Computed values

ZnBeSe2 (P-4m2, #115) | r²SCAN shifted to the HSE06 gap | index of refraction at 589 nm for light polarized perpendicular to the c-axis: 2.50 | c-axis refractive index at 589 nm: 2.53
Ag10Si4O13 (P-1, #2) | r²SCAN shifted to the HSE06 gap | 589 nm refractive index along an indicatrix axis inclined at 26° to b: 2.19 | principal refractive index at 589 nm (axis inclined 23° to c): 2.22 | refractive index at 589 nm for light polarized at 46° to a: 2.23
C15H15CuNO5 (P21) | r²SCAN+rVV10 shifted to the HSE06 gap | principal refractive index at 589 nm (axis inclined 32° to c): 1.67 | refractive index along the b axis at 589 nm: 1.87 | refractive index at 589 nm for light polarized at 34° to a: 1.88
Ta2VO6 (P-31m, #162) | r²SCAN+U shifted to the HSE06 gap | index of refraction at 589 nm for light polarized perpendicular to the c-axis: 2.50 | c-axis refractive index at 589 nm: 2.31
NH4In(HPO3)2 (P63mc, #186) | r²SCAN+rVV10 shifted to the HSE06 gap | index of refraction at 589 nm for light polarized perpendicular to the c-axis: 1.62 | c-axis refractive index at 589 nm: 1.60
Na2MnFe2(PO4)3 (C2/c, #15) | r²SCAN+U shifted to the HSE06 gap | 589 nm refractive index along an indicatrix axis inclined at 24° to b: 1.45 | principal refractive index at 589 nm (axis inclined 32° to c): 1.48 | refractive index at 589 nm for light polarized at 44° to a: 1.76
NdBi2O4I (P4/mmm, #123) | r²SCAN shifted to the HSE06 gap | index of refraction at 589 nm for light polarized perpendicular to the c-axis: 2.65 | c-axis refractive index at 589 nm: 2.47
Ag2In2Te3Se (C2, #5) | r²SCAN+rVV10 shifted to the HSE06 gap | principal refractive index at 589 nm (axis inclined 57° to c): 3.37 | refractive index along the b axis at 589 nm: 3.41 | refractive index at 589 nm for light polarized at 30° to a: 3.46